DFT results

| Compound | Space group | Functional | E$_{f}$ [eV atom⁻¹] | lab value |
|---|---|---|---|---|
| Ba$_{3}$SbF$_{4}$ | P4/mmm | r2SCAN+rVV10 | -3.44 | - |
| Fe$_{6}$Zr$_{4}$Ge$_{7}$ | Im-3m | GGA-PBEsol | -0.42 | - |
| BiCl$_{3}$ | Pnma | r2SCAN+rVV10 | -1.22 | BiCl3 (phase not stated): formation enthalpy -379.1 kJ/mol (298 K) |
| Cu$_{3}$Ba$_{2}$P$_{4}$ | Ibam | r²SCAN | -0.73 | - |
| HfTi$_{2}$CN$_{2}$ | I4/mmm | GGA-PBEsol | -1.55 | - |
| GeSiTe$_{3}$ | F-43m | GGA-PBE | -0.03 | - |
| ZrAg$_{7}$F$_{15}$ | Cm | r²SCAN | -1.87 | - |
| AlSI | Pca2$_{1}$ | r2SCAN+rVV10 | -1.04 | - |